r²SCAN predicts that Mn3Zn5 (space group Cmmm) has a single-crystal elastic constant C44 of 72.4 GPa, a single-crystal elastic constant C55 of 87.2 GPa and a single-crystal elastic constant C66 of 67.0 GPa.
r2SCAN+U predicts that FeCrIrO6 (space group P-31c) has a single-crystal elastic constant C11 of 311 GPa, a single-crystal elastic constant C12 of 148 GPa, a single-crystal elastic constant C13 of 141 GPa, a single-crystal elastic constant C33 of 238 GPa, a single-crystal elastic constant C44 of 107 GPa and a single-crystal elastic constant C15 of -24.5 GPa.
r²SCAN predicts that Y6PtZn5 (space group Cmmm) has a single-crystal elastic constant C11 of 129 GPa, a single-crystal elastic constant C12 of 35.9 GPa, a single-crystal elastic constant C13 of 52.8 GPa, a single-crystal elastic constant C22 of 132 GPa, a single-crystal elastic constant C23 of 50.8 GPa and a single-crystal elastic constant C33 of 113 GPa.
r²SCAN predicts that LaHfTiIr2 (space group I-4m2) has a single-crystal elastic constant C11 of 181 GPa, a single-crystal elastic constant C12 of 127 GPa, a single-crystal elastic constant C13 of 114 GPa, a single-crystal elastic constant C33 of 184 GPa, a single-crystal elastic constant C44 of 23.2 GPa and a single-crystal elastic constant C66 of 43.2 GPa.
r²SCAN predicts that ZrFeAl (space group Imma) has a single-crystal elastic constant C11 of 268 GPa, a single-crystal elastic constant C12 of 49.3 GPa, a single-crystal elastic constant C13 of 45.2 GPa, a single-crystal elastic constant C22 of 236 GPa, a single-crystal elastic constant C23 of 84.3 GPa and a single-crystal elastic constant C33 of 210 GPa.
r²SCAN gives LaP7 (space group P21/c) a single-crystal elastic constant C46 of -3.1 GPa.
r²SCAN gives LaMnSbO (space group P4/nmm) a single-crystal elastic constant C11 of 132 GPa, a single-crystal elastic constant C12 of 39.2 GPa, a single-crystal elastic constant C13 of 43.5 GPa, a single-crystal elastic constant C33 of 81.4 GPa, a single-crystal elastic constant C44 of 34.5 GPa and a single-crystal elastic constant C66 of 46.0 GPa.
r²SCAN gives Ti5MnCo6 (space group Cmmm) a single-crystal elastic constant C44 of 100 GPa, a single-crystal elastic constant C55 of 103 GPa and a single-crystal elastic constant C66 of 82.9 GPa.